Computed values

r²SCAN with spin–orbit coupling predicts that triclinic C₁₃H₁₈O₂ (space group #2) has a r2SCAN gap with the coupling of 4.82 eV.

r²SCAN with spin–orbit coupling gives tetragonal CsRbMgF₄ (space group #107) a r2SCAN gap with the coupling of 7.01 eV.